First-principles data

| crystal | space group | functional | cell volume V (50 atoms) [Å³] |
|---|---|---|---|
| C₁₂H₆N₄O₂S | P-1 | r2SCAN+rVV10 | 511.5 |